DFT results

Calculations on V2Co9Pd (P4/mmm) with r2SCAN meta-GGA yield an energy above the ground-state hull of 109 meV/atom, a cohesive energy of 4.63 eV atom⁻¹, a DOS at the Fermi level of 0.88 per eV per atom, a Sommerfeld parameter γ from the bare DOS at EF of 24.7 mJ/(mol K²) and a density of 8.98 g cm⁻³. Calculations on hexagonal Rh1 Sn2 Y6 (P-62m, No. 189) with r2SCAN meta-GGA yield an energy above the ground-state hull of 50 meV/atom, a cohesive energy of 4.77 eV atom⁻¹, a DOS at the Fermi level of 0.73 per eV per atom, a Sommerfeld parameter γ from the bare DOS at EF of 15.48 mJ/(mol K²), a density of 5.81 g cm⁻³ and an energy of formation including the spin-orbit interaction of -0.693 eV atom⁻¹. Calculations on tetragonal Hf1 In5 Rh1 (P4/mmm, No. 123) with r2SCAN meta-GGA yield an energy above the ground-state hull of 51 meV/atom, a cohesive energy of 3.69 eV atom⁻¹, a DOS at the Fermi level of 0.35 per eV per atom, a Sommerfeld parameter γ from the bare DOS at EF of 5.88 mJ/(mol K²), a density of 9.43 g cm⁻³ and an energy of formation including the spin-orbit interaction of -0.296 eV atom⁻¹. Calculations on tetragonal Ge1 Si5 W10 (I422, No. 97) with r2SCAN meta-GGA yield an energy above the ground-state hull of 68 meV/atom, a cohesive energy of 6.76 eV atom⁻¹, a DOS at the Fermi level of 0.46 per eV per atom, a Sommerfeld parameter γ from the bare DOS at EF of 17.3 mJ/(mol K²), a density of 14.75 g cm⁻³ and an energy of formation including the spin-orbit interaction of -0.056 eV atom⁻¹. Calculations on monoclinic Fe1 Mn1 Pd3 (C2/m, No. 12) with r2SCAN meta-GGA yield an energy above the ground-state hull of 41 meV/atom, a cohesive energy of 4.32 eV atom⁻¹, a DOS at the Fermi level of 0.48 per eV per atom, a Sommerfeld parameter γ from the bare DOS at EF of 5.60 mJ/(mol K²) and a density of 9.90 g cm⁻³. Calculations on monoclinic Pd2 Sn4 Y3 (C2/m, No. 12) with r2SCAN meta-GGA yield an energy above the ground-state hull of 75 meV/atom, a cohesive energy of 4.53 eV atom⁻¹, a DOS at the Fermi level of 0.57 per eV per atom, a Sommerfeld parameter γ from the bare DOS at EF of 12.15 mJ/(mol K²), a density of 7.34 g cm⁻³ and an energy of formation including the spin-orbit interaction of -0.797 eV atom⁻¹. Calculations on hexagonal Lu5 O1 Sn3 (P63/mcm, No. 193) with r2SCAN meta-GGA yield an energy above the ground-state hull of 26 meV/atom, a cohesive energy of 5.11 eV atom⁻¹, a DOS at the Fermi level of 0.31 per eV per atom, a Sommerfeld parameter γ from the bare DOS at EF of 6.48 mJ/(mol K²), a density of 10.29 g cm⁻³ and an energy of formation including the spin-orbit interaction of -1.299 eV atom⁻¹. With r2SCAN meta-GGA, we obtain for tetragonal Ga1 N1 Sc1 Y2 (P4/mmm, No. 123) an energy above the ground-state hull of 38 meV/atom, a cohesive energy of 5.14 eV atom⁻¹, a DOS at the Fermi level of 0.44 per eV per atom, a Sommerfeld parameter γ from the bare DOS at EF of 5.15 mJ/(mol K²) and a density of 5.15 g cm⁻³. With r2SCAN+rVV10, we obtain for La8AsTe4S3 (R-3m) an energy above the ground-state hull of 5 meV/atom, a cohesive energy of 5.60 eV atom⁻¹, a DOS at the Fermi level of 0.37 per eV per atom, a Sommerfeld parameter γ from the bare DOS at EF of 13.8 mJ/(mol K²), a density of 6.23 g cm⁻³ and an energy of formation including the spin-orbit interaction of -2.086 eV atom⁻¹. Calculations on Mg4Pd2PtAg (R-3m) with r2SCAN meta-GGA yield an energy above the ground-state hull of 13 meV/atom, a cohesive energy of 3.59 eV atom⁻¹, a DOS at the Fermi level of 0.31 per eV per atom, a Sommerfeld parameter γ from the bare DOS at EF of 5.92 mJ/(mol K²), a density of 7.86 g cm⁻³ and an energy of formation including the spin-orbit interaction of -0.623 eV atom⁻¹. With r2SCAN meta-GGA, we obtain for hexagonal B4 Sc1 Zr1 (P6/mmm, No. 191) an energy above the ground-state hull of 8 meV/atom, a cohesive energy of 6.73 eV atom⁻¹, a DOS at the Fermi level of 0.24 per eV per atom, a Sommerfeld parameter γ from the bare DOS at EF of 3.30 mJ/(mol K²) and a density of 4.88 g cm⁻³. With r2SCAN+rVV10, we obtain for orthorhombic As2 Ba1 Li1 (Pnma, No. 62) an energy above the ground-state hull of 57 meV/atom, a cohesive energy of 3.46 eV atom⁻¹, a DOS at the Fermi level of 0.20 per eV per atom, a Sommerfeld parameter γ from the bare DOS at EF of 1.88 mJ/(mol K²) and a density of 4.91 g cm⁻³. With r2SCAN meta-GGA, we obtain for tetragonal Al4 Ba2 Ga3 In1 (P-4m2, No. 115) an energy above the ground-state hull of 25 meV/atom, a cohesive energy of 3.34 eV atom⁻¹, a DOS at the Fermi level of 0.21 per eV per atom, a Sommerfeld parameter γ from the bare DOS at EF of 4.9 mJ/(mol K²) and a density of 4.97 g cm⁻³. Calculations on tetragonal Cr1 V14 (P42/mnm, No. 136) with r2SCAN meta-GGA yield an energy above the ground-state hull of 38 meV/atom, a cohesive energy of 4.55 eV atom⁻¹, a DOS at the Fermi level of 0.71 per eV per atom, a Sommerfeld parameter γ from the bare DOS at EF of 25.2 mJ/(mol K²) and a density of 6.29 g cm⁻³. With r2SCAN meta-GGA, we obtain for tetragonal B2 Co5 Sc2 V1 (P4/mbm, No. 127) an energy above the ground-state hull of 45 meV/atom, a cohesive energy of 5.28 eV atom⁻¹, a DOS at the Fermi level of 0.29 per eV per atom, a Sommerfeld parameter γ from the bare DOS at EF of 6.8 mJ/(mol K²) and a density of 6.80 g cm⁻³. With r2SCAN meta-GGA, we obtain for cubic B6 Ge2 Ni21 (Fm-3m, No. 225) an energy above the ground-state hull of 0.0 meV/atom, a cohesive energy of 5.18 eV atom⁻¹, a DOS at the Fermi level of 0.56 per eV per atom, a Sommerfeld parameter γ from the bare DOS at EF of 38.3 mJ/(mol K²) and a density of 8.59 g cm⁻³. With r2SCAN meta-GGA, we obtain for tetragonal Cu4 Sc1 (I4/m, No. 87) an energy above the ground-state hull of 32 meV/atom, a cohesive energy of 4.09 eV atom⁻¹, a DOS at the Fermi level of 0.30 per eV per atom, a Sommerfeld parameter γ from the bare DOS at EF of 3.55 mJ/(mol K²) and a density of 7.50 g cm⁻³. With r2SCAN+rVV10, we obtain for Y6PtTe2 (P-62m) an energy above the ground-state hull of 30 meV/atom, a cohesive energy of 5.16 eV atom⁻¹, a DOS at the Fermi level of 0.80 per eV per atom, a Sommerfeld parameter γ from the bare DOS at EF of 16.92 mJ/(mol K²), a density of 6.74 g cm⁻³ and an energy of formation including the spin-orbit interaction of -1.019 eV atom⁻¹. Calculations on La5Ag2Ga2 (Cmce) with r2SCAN meta-GGA yield an energy above the ground-state hull of 50 meV/atom, a cohesive energy of 3.85 eV atom⁻¹, a DOS at the Fermi level of 1.16 per eV per atom, a Sommerfeld parameter γ from the bare DOS at EF of 24.66 mJ/(mol K²) and a density of 6.53 g cm⁻³. In experiments on Ti0.5Nb0.5 (alloy, Im-3m), the Sommerfeld coefficient is 10.66 mJ/(mol K²) (low-temperature specific heat). Calculations on TiNb (P21/m) with r2SCAN meta-GGA yield an energy above the ground-state hull of 48 meV/atom, a cohesive energy of 5.51 eV atom⁻¹, a DOS at the Fermi level of 1.43 per eV per atom, a Sommerfeld parameter γ from the bare DOS at EF of 6.72 mJ/(mol K²) and a density of 6.65 g cm⁻³. With r2SCAN meta-GGA, we obtain for trigonal C1 Sc2 Y2 (P-3m1, No. 164) an energy above the ground-state hull of 75 meV/atom, a cohesive energy of 5.05 eV atom⁻¹, a DOS at the Fermi level of 0.54 per eV per atom, a Sommerfeld parameter γ from the bare DOS at EF of 6.30 mJ/(mol K²) and a density of 3.92 g cm⁻³. Calculations on orthorhombic Mn1 Pa1 Rb1 S3 (Cmcm, No. 63) with r2SCAN+rVV10 yield an energy above the ground-state hull of 15 meV/atom, a cohesive energy of 4.96 eV atom⁻¹, a DOS at the Fermi level of 0.11 per eV per atom, a Sommerfeld parameter γ from the bare DOS at EF of 1.62 mJ/(mol K²), a density of 5.11 g cm⁻³ and an energy of formation including the spin-orbit interaction of -1.567 eV atom⁻¹. With r2SCAN meta-GGA, we obtain for W4O10(PO4) (P212121) an energy above the ground-state hull of 0.0 meV/atom, a cohesive energy of 6.29 eV atom⁻¹, a DOS at the Fermi level of 0.11 per eV per atom, a Sommerfeld parameter γ from the bare DOS at EF of 4.8 mJ/(mol K²), a density of 6.30 g cm⁻³ and an energy of formation including the spin-orbit interaction of -2.328 eV atom⁻¹. Calculations on orthorhombic As1 S4 Sc6 (Cmcm, No. 63) with r2SCAN meta-GGA yield an energy above the ground-state hull of 13 meV/atom, a cohesive energy of 5.37 eV atom⁻¹, a DOS at the Fermi level of 0.63 per eV per atom, a Sommerfeld parameter γ from the bare DOS at EF of 16.2 mJ/(mol K²) and a density of 3.85 g cm⁻³. With r2SCAN meta-GGA, we obtain for V2Ir3Pt (Cmmm) an energy above the ground-state hull of 75 meV/atom, a cohesive energy of 6.59 eV atom⁻¹, a DOS at the Fermi level of 0.63 per eV per atom, a Sommerfeld parameter γ from the bare DOS at EF of 8.88 mJ/(mol K²), a density of 17.29 g cm⁻³ and an energy of formation including the spin-orbit interaction of -0.519 eV atom⁻¹. Calculations on orthorhombic Co3 Mo2 Rh3 (Amm2, No. 38) with r2SCAN meta-GGA yield an energy above the ground-state hull of 85 meV/atom, a cohesive energy of 5.28 eV atom⁻¹, a DOS at the Fermi level of 0.73 per eV per atom, a Sommerfeld parameter γ from the bare DOS at EF of 13.68 mJ/(mol K²) and a density of 10.83 g cm⁻³. As measured, YSb (Fm-3m) has a cohesive energy of 911 kJ/mol (heats of formation). As measured, YSb (NaCl type, Fm-3m) has a formation enthalpy of -50 kcal/mol. As measured, YSb (cubic, Fm-3m) has a density of 5.97 g/cm³. Calculations on CsCl-type yttrium monoantimonide (YSb) with r2SCAN+rVV10 yield an energy above the ground-state hull of 438 meV/atom, a cohesive energy of 4.54 eV atom⁻¹, a DOS at the Fermi level of 0.52 per eV per atom, a Sommerfeld parameter γ from the bare DOS at EF of 2.46 mJ/(mol K²), a density of 6.45 g cm⁻³ and an energy of formation including the spin-orbit interaction of -0.971 eV atom⁻¹. With r2SCAN meta-GGA, we obtain for SrNiZn2 (R3m) an energy above the ground-state hull of 19 meV/atom, a cohesive energy of 2.58 eV atom⁻¹, a DOS at the Fermi level of 0.52 per eV per atom, a Sommerfeld parameter γ from the bare DOS at EF of 4.96 mJ/(mol K²) and a density of 5.52 g cm⁻³. With r2SCAN meta-GGA, we obtain for Sr3Ni4Ga2 (C2/m) an energy above the ground-state hull of 40 meV/atom, a cohesive energy of 3.57 eV atom⁻¹, a DOS at the Fermi level of 0.56 per eV per atom, a Sommerfeld parameter γ from the bare DOS at EF of 11.88 mJ/(mol K²) and a density of 5.63 g cm⁻³. Calculations on cubic Ag3 Ca1 Ni4 O12 (Im-3, No. 204) with r2SCAN+U yield an energy above the ground-state hull of 46 meV/atom, a DOS at the Fermi level of 0.20 per eV per atom, a Sommerfeld parameter γ from the bare DOS at EF of 9.2 mJ/(mol K²) and a density of 6.60 g cm⁻³. With r2SCAN meta-GGA, we obtain for Sc4SiS2 (Cmcm) an energy above the ground-state hull of 35 meV/atom, a cohesive energy of 5.30 eV atom⁻¹, a DOS at the Fermi level of 0.66 per eV per atom, a Sommerfeld parameter γ from the bare DOS at EF of 10.92 mJ/(mol K²) and a density of 3.35 g cm⁻³. Calculations on hexagonal La1 Mg1 Zn1 (P-6m2, No. 187) with r2SCAN meta-GGA yield an energy above the ground-state hull of 87 meV/atom, a cohesive energy of 2.57 eV atom⁻¹, a DOS at the Fermi level of 0.78 per eV per atom, a Sommerfeld parameter γ from the bare DOS at EF of 5.55 mJ/(mol K²) and a density of 5.01 g cm⁻³.